Simulation summary

* AlBNP (Pmm2): HSE06 (remark: without LO-TO splitting) highest phonon wavenumber at q = 0 (without LO–TO splitting) 838 cm-1
* Bi2InS4Cl (C2/m): r2SCAN+rVV10 (remark: without LO-TO splitting) highest phonon wavenumber at q = 0 (without LO–TO splitting) 300 cm-1
* RbPbSbCl6 (P312, trigonal), external pressure of 1 GPa: PBEsol (remark: without LO-TO splitting) highest phonon wavenumber at q = 0 (without LO–TO splitting) 248 cm-1
* YZrF7 (P21, monoclinic): r²SCAN (remark: without LO-TO splitting) highest phonon wavenumber at q = 0 (without LO–TO splitting) 636 cm-1
* MgZnMo2P4 (P-3m1, trigonal): MACE-MPA-0 (machine-learned potential) (remark: without LO-TO splitting) highest phonon wavenumber at q = 0 (without LO–TO splitting) 285 cm-1
* RbKSe6At2 (R3, rhombohedral): PET-MAD-S 1.6 (machine-learned potential) (remark: without LO-TO splitting) highest phonon wavenumber at q = 0 (without LO–TO splitting) 269 cm-1
* MoGa12 (Im-3, cubic): PET-OMat-S (machine-learned potential) (remark: without LO-TO splitting) highest phonon wavenumber at q = 0 (without LO–TO splitting) 196 cm-1
* ordered Rb0.8K0.2H (R-3m, rhombohedral): r2SCAN+D4 (remark: without LO-TO splitting) highest phonon wavenumber at q = 0 (without LO–TO splitting) 768 cm-1